Simulation summary

| Formula | Symmetry | Functional | Result |
|---|---|---|---|
| V2Al3 | P4132 | PBEsol | conventional cell volume 293.7 Å³; number of formula units Z 4; volume per atom 14.68 Å³ |
| fluorite-type PtIn<sub>2</sub> | - | r²SCAN | volume of the conventional unit cell (12 atoms) 263.1 Å³; volume per atom 21.92 Å³ |
| Li<sub>2</sub>EuNbO<sub>2</sub>N<sub>2</sub> | Fmm2 | r²SCAN | unit cell volume 384.0 Å³; number of atoms in the cell 32 |
| CsInSe2 | C2/c | r2SCAN+rVV10 | unit cell volume (Z = 4) 582.2 Å³ |
| SrPbSe<sub>2</sub> | R-3m | r2SCAN+rVV10 | cell volume (hexagonal axes) 358.3 Å³; number of atoms in the cell 12; volume per atom 29.86 Å³ |
| NaCl-type CeS | - | LDA | conventional cell volume (Z = 4) 172.5 Å³; volume per atom 21.56 Å³ |
| Li<sub>3</sub>NiCoO<sub>5</sub> | P-1 | r2SCAN+U | unit cell volume (Z = 2) 159.0 Å³ |
| YAgGa2Al | I-4m2 | PET-OMat-S (machine-learned potential) | unit-cell volume (10 atoms) 193.2 Å³ |
| GeSb2Se5 | C2/m | r2SCAN+rVV10 | conventional cell volume 898.6 Å³; number of atoms in the cell 32 |
| VRu3 | Pm-3m | PBEsol | conventional cell volume (4 atoms) 53.05 Å³ |
| NaNSiO | R3m | PBEsol | unit cell volume (hexagonal axes) 194.8 Å³; number of formula units Z 3 |
| La<sub>6</sub>GeSe<sub>4</sub> | Cmcm | r2SCAN+rVV10 | volume of the unit cell (44 atoms) 1302 Å³ |
| Ti<sub>4</sub>WC<sub>2</sub>N<sub>3</sub> | R3m | LDA | cell volume (hexagonal axes, Z = 3) 284.7 Å³ |
| ScMn<sub>2</sub>Al<sub>4</sub> | I4/mmm | rVV10 | conventional cell volume (Z = 2) 211.7 Å³ |
| Ca<sub>2</sub>MnO<sub>3</sub> | Immm | MACE-MPA-0 (machine-learned potential) | conventional cell volume 158.3 Å³; number of atoms in the cell 12 |
| NaBe<sub>2</sub>(BO<sub>3</sub>)F<sub>2</sub> | R32 | r²SCAN | unit cell volume (hexagonal axes) 272.7 Å³; number of atoms in the cell 27; volume per atom 10.10 Å³ |
| NaAlPH | P6<sub>3</sub>mc | AM05 | unit cell volume (8 atoms) 140.2 Å³; volume per atom 17.52 Å³ |
| B82 Ni<sub>2</sub>In | - | PBE | unit cell volume 84.96 Å³; number of formula units Z 2 |
| NaTlI | P4/nmm | r2SCAN+rVV10 | volume of the conventional unit cell 196.4 Å³; number of formula units Z 2 |
| Pt<sub>2</sub>ZnAl | P4/mmm | optB88-vdW | unit cell volume (4 atoms) 58.86 Å³ |
| CaAg3Au2 | Imm2 | PBEsol | conventional cell volume (12 atoms) 230.4 Å³; volume per atom 19.20 Å³ |
| GaAlSe<sub>3</sub> | Pmn2<sub>1</sub> | PBE+D3(BJ) | unit cell volume (10 atoms) 258.2 Å³ |
| K<sub>3</sub>TeF | Pm-3m | r2SCAN+rVV10 | unit cell volume (Z = 1) 141.6 Å³; volume per atom 28.32 Å³ |
| Ba<sub>3</sub>V<sub>4</sub>O<sub>13</sub> | C2/c | r2SCAN+U | cell volume 1352 Å³; number of atoms in the cell 80; volume per atom 16.90 Å³ |